ZrIn2Al [P4/mmm] / r²SCAN / volume of the unit cell: 82.24 Å³ / number of atoms in the cell: 4 / volume per atom: 20.56 Å³
Sr2(SeO3)(TeO3) [P21/m] / r²SCAN / unit-cell volume (20 atoms): 321.2 Å³
Fe4Co3Pt [P4/mmm] / r²SCAN / cell volume: 97.26 Å³ / number of formula units Z: 1
Cs2HgPBr6 [P4/mmm] / r²SCAN / unit-cell volume: 334.0 Å³ / number of formula units Z: 1
Mg6Sb3As [R-3m] / PET-OMat-S (machine-learned potential) / volume of the unit cell (hexagonal axes): 844.8 Å³ / number of formula units Z: 3
Mn5Si [Cmmm] / PET-OMat-S (machine-learned potential) / volume of the unit cell: 132.0 Å³ / number of atoms in the cell: 12
Cr6PtSi [Pm-3] / r²SCAN / unit-cell volume: 108.8 Å³ / number of atoms in the cell: 8
IrCu2Al3 [P4/mmm] / PET-OMat-S (machine-learned potential) / unit-cell volume (Z = 1): 80.54 Å³ / volume per atom: 13.42 Å³
TaPF [P3m1] / rev-vdW-DF2 / conventional cell volume: 50.10 Å³ / number of formula units Z: 1 / volume per atom: 16.70 Å³
2H-ZnSe / r²SCAN / cell volume V: 91.03 Å³ / number of formula units Z: 2
PbSnCl6 [Pmma] / optB88-vdW / unit-cell volume: 474.8 Å³ / number of formula units Z: 2
Li3Be3As2P [Cmcm] / r²SCAN / volume of the unit cell (36 atoms): 544.7 Å³
Zn6Se3TeS2 [P2] / GGA-PBEsol / cell volume (12 atoms): 239.5 Å³
BiRh3S6 [P-1] / r2SCAN+rVV10 / cell volume V (Z = 4): 731.6 Å³
NbAsP [C2/m] / GGA-PBE / unit cell volume (12 atoms): 207.8 Å³
SiO2 [P1] / BLYP+D4 / unit cell volume: 205.5 Å³ / number of atoms in the cell: 12 / volume per atom: 17.13 Å³